First-principles data

We ran SCAN+rVV10 on TiSe$_5$ (Cmcm) and found that its cell volume is 580.6 Å³, its number of atoms in the cell is 24 and its volume per atom is 24.19 Å³.
When barium titanium oxide (P2$_1$/m) is calculated with PBEsol, the cell volume is 188.1 Å³ and the number of formula units Z is 2.
When FeNiB$_2$ (P2/c) is calculated with PBEsol, the cell volume is 123.9 Å³, the number of atoms in the cell is 16 and the volume per atom is 7.745 Å³.
When In$_2$CO (P3m1) is calculated with PBE, the cell volume is 68.32 Å³ and the number of atoms in the cell is 4.
We ran r2SCAN on CdZnTe2 (I-42d) and found that its cell volume (16 atoms) is 509.9 Å³.
When Zr4Sn2CN (Pmma) is calculated with r2SCAN, the cell volume is 282.6 Å³, the number of formula units Z is 2 and the volume per atom is 17.66 Å³.
When SrP (P$\bar{6}$2m) is calculated with r2SCAN, the cell volume is 341.9 Å³ and the number of atoms in the cell is 12.
We ran r2SCAN on Ba$_2$GaO$_3$ (P1) and found that its cell volume (Z = 4) is 480.7 Å³.
We ran r2SCAN on CmS (Fm$\bar{3}$m) and found that its cell volume (8 atoms) is 178.2 Å³.
We ran MACE-MPA-0+D3(BJ) (machine-learned potential) on GeTi$_2$O$_6$ (C2) and found that its cell volume (Z = 2) is 298.5 Å³ and its volume per atom is 16.58 Å³.
When Mo3S3Se2Te (Cm) is calculated with HSE06+D3(BJ), the cell volume (18 atoms) is 332.2 Å³ and the volume per atom is 18.45 Å³.
We ran SevenNet-l3i5 (machine-learned potential) on SnWO$_5$ (I4mm) and found that its cell volume (Z = 2) is 269.5 Å³.